PBEsol predicts that Mg2HfZn3 intermetallic (P4/mmm, tetragonal) has a volume of the unit cell of 102.3 Å³, a number of atoms in the cell of 6 and a volume per atom of 17.06 Å³. r2SCAN predicts that Y4PdSeS2 (P2/m) has a volume of the unit cell of 181.1 Å³ and a number of formula units Z of 1. PBEsol predicts that Zr6MoRh intermetallic (I4/mmm, tetragonal) has a volume of the unit cell (Z = 2) of 315.9 Å³. r2SCAN gives CaSn2Se4F2 (Aea2, orthorhombic) a volume of the unit cell (Z = 4) of 819.4 Å³ and a volume per atom of 22.76 Å³. LDA gives MgCuSe2 (magnesium copper selenide) (P-6m2, hexagonal) a volume of the unit cell of 83.81 Å³ and a number of formula units Z of 1. PBE predicts that wurtzite GaP (P63mc) has a volume of the unit cell (4 atoms) of 83.36 Å³ and a volume per atom of 20.84 Å³. PET-OMat-S (machine-learned potential) predicts that Ca8Zn6CdGa intermetallic (Cmmm, orthorhombic) has a volume of the unit cell (Z = 2) of 813.1 Å³. PBEsol gives Bi2FeAlO6 (bismuth iron aluminum oxide) (P4/mmm, tetragonal) (remark: doubtful) a volume of the unit cell of 107.0 Å³ and a number of atoms in the cell of 10. r2SCAN gives MgNb2Si (magnesium niobium silicide) (Pmc21, orthorhombic) a volume of the unit cell (48 atoms) of 857.8 Å³. PBEsol predicts that CdZn4Se3Te2 (R3m, rhombohedral) has a volume of the unit cell (hexagonal axes, 30 atoms) of 769.7 Å³. PBE predicts that MgHfN2 (I-42d) has a volume of the unit cell (16 atoms) of 228.0 Å³. PET-OMAD-S (machine-learned potential) gives Hf2W2C3 (hafnium tungsten carbide) (P-1, triclinic) a volume of the unit cell (7 atoms) of 87.63 Å³. r2SCAN+SOC gives Pt5AgSi (platinum silver silicide) (P4/mmm, tetragonal) a volume of the unit cell of 109.2 Å³ and a number of atoms in the cell of 7. rSCAN gives HfRu2Ga intermetallic (P4/mmm, tetragonal) a volume of the unit cell of 60.30 Å³ and a number of atoms in the cell of 4. PET-MAD-S 1.6 (machine-learned potential) predicts that LiZrIrSn intermetallic (F-43m, cubic) has a volume of the unit cell (Z = 4) of 270.9 Å³. r2SCAN gives Mo3Ni3C (molybdenum nickel carbide) (Fd-3m, cubic) a volume of the unit cell of 1327 Å³ and a number of atoms in the cell of 112. PBE gives α-NaFeO2-type KBiSe2 a volume of the unit cell (hexagonal axes, 12 atoms) of 375.2 Å³. r2SCAN gives Zn2Ge2P3Bi (C2) a volume of the unit cell (Z = 2) of 357.3 Å³ and a volume per atom of 22.33 Å³. r2SCAN gives Hf3ZrN4 (hafnium zirconium nitride) (Pmmm, orthorhombic) a volume of the unit cell of 93.67 Å³ and a number of formula units Z of 1. PET-OMat-S (machine-learned potential) gives RbVS2O8 (C2/m, monoclinic) a volume of the unit cell of 371.6 Å³ and a number of atoms in the cell of 24. r2SCAN gives Ti3Rh4In (C2/m) a volume of the unit cell of 246.1 Å³ and a number of formula units Z of 2. MACE-MPA-0 (machine-learned potential) gives Mo4GaGe (molybdenum gallium germanide) (P4/mmm, tetragonal) a volume of the unit cell (6 atoms) of 91.68 Å³. r2SCAN predicts that kagome Fe3Sn2 has a volume of the unit cell (hexagonal axes) of 491.4 Å³, a number of atoms in the cell of 30 and a volume per atom of 16.38 Å³. PW91 predicts that face-centered tetragonal In has a volume of the unit cell of 54.92 Å³ and a number of atoms in the cell of 2. vdW-DF-cx gives VMo (Cmmm) a volume of the unit cell (Z = 2) of 57.13 Å³ and a volume per atom of 14.28 Å³. r2SCAN predicts that ZrGaSi2 (Pmmn) has a volume of the unit cell of 1373 Å³ and a number of atoms in the cell of 80. PBEsol predicts that Cd2ZnSe3 (I-4m2) has a volume of the unit cell (12 atoms) of 314.2 Å³. r2SCAN+rVV10 predicts that VW3Co4Ge4 (vanadium tungsten cobalt germanide) (Pm, monoclinic) has a volume of the unit cell (Z = 1) of 154.9 Å³ and a volume per atom of 12.91 Å³. r2SCAN gives Ti6Nb2PdPt3 intermetallic (I4mm, tetragonal) a volume of the unit cell of 386.5 Å³, a number of atoms in the cell of 24 and a volume per atom of 16.11 Å³. LDA predicts that YB6 (yttrium boride) (Pm-3m, cubic) has a volume of the unit cell of 65.86 Å³ and a number of atoms in the cell of 7. PET-OMAD-S (machine-learned potential) gives Mg2PtPb intermetallic (P63/mmc, hexagonal) a volume of the unit cell of 163.0 Å³, a number of atoms in the cell of 8 and a volume per atom of 20.37 Å³. r2SCAN predicts that LaYSc2Au4Al4 (C2/m, monoclinic) has a volume of the unit cell of 495.5 Å³ and a number of formula units Z of 2.